Q: What does r2SCAN meta-GGA give for Ba3LaMn2O8 in #38?
A: The volume of the conventional unit cell (Z = 2) is 405.4 Å³ and the volume per atom is 14.48 Å³.